Calculated properties

formula & space group & method & result \\
\hline
Ba3Ga3TaSi2O14 & P321 & DFT-HSE06 & cell volume 328.9 Å³; number of atoms in the cell 23 \\
PtRh intermetallic & R-3m & DFT (LDA) & conventional cell volume (hexagonal axes, 6 atoms) 84.04 Å³ \\